Crystal  Space group  System  Functional  Remark  Result
CuNiMnO4  Imma  -  Boltzmann equation in r²SCAN+U  without scattering by spins  ratio of the best direction's lattice thermal conductivity to the worst's at 300 K by the Boltzmann equation in r2SCAN+U 2.22; lattice thermal conductivity in its worst direction at 300 K by the Boltzmann equation in r2SCAN+U 4.11 W/(m K); mean lattice thermal conductivity at 300 K by the Boltzmann equation in r2SCAN+U 6.35 W/(m K); mean lattice thermal conductivity in r2SCAN+U at 300 K in grains of 20 nm 3.13 W/(m K)
RbPd(SO4)2  P-1  -  r²SCAN shifted to the HSE06 gap  -  refractive index at long wavelengths 2.43; electronic permittivity 5.89; refractive index at 589 nm 1.58; birefringence at long wavelengths 1.255; birefringence at 589 nm 2.149; onset of direct absorption at 1 per μm 1.22 eV
glassy As₄₂Se₅₈ (at.%)  -  -  r²SCAN+rVV10  a learned potential made the glass  density 4.45 g/cm³
Ba4ZrTi3O12  I4mm  holes  r²SCAN + SOC  -  Seebeck coefficient at 900 K (doping 1e+18 per cm³) 785 μV/K; Seebeck coefficient at 900 K (doping 1e+19 per cm³) 587 μV/K; Seebeck coefficient at 900 K (doping 1e+20 per cm³) 389 μV/K; Seebeck coefficient at 900 K (doping 1e+21 per cm³) 200 μV/K
KMnSb  P4/nmm  -  HSE06 hybrid DFT  -  theoretical least direct gap 1.77 eV
CsCl-type iron monoaluminide  -  -  RPBE  in the listed cell's axes, as a mean over any domains of the calculated P4/mmm structure  elastic constant C11 219 GPa; elastic constant C12 90.8 GPa; elastic constant C13 90.8 GPa; elastic constant C33 219 GPa; elastic constant C44 126 GPa; elastic constant C66 126 GPa
Ac2MgNbO6  P21/c  -  r2SCAN meta-GGA  -  Curie temperature 8.2 K; mean field temperature 11 K; Curie Weiss temperature 11 K; magnon bandwidth 9.2 meV; spin wave stiffness 27 meV Å²; exchange stiffness 0.08 pJ/m
Hg0.4375Zn0.5625S0.625Se0.0625Te0.3125/Hg0.0625Mg0.9375S0.6875Te0.3125 on InP(001)  -  -  HSE06 + SOC  -  electron barrier from the first layer into the second 1.037 eV; hole barrier from the first layer into the second 0.482 eV; theoretical first layer's gap 1.020 eV; theoretical second layer's gap 2.539 eV